{"formula": "Sr3PbSeS3", "sg": "No. 123", "xc": "G0W0@r²SCAN, with spin-orbit coupling where it matters, averaged at 300 K, over all directions", "average effective mass of holes in one-shot GW [m₀]": 0.17}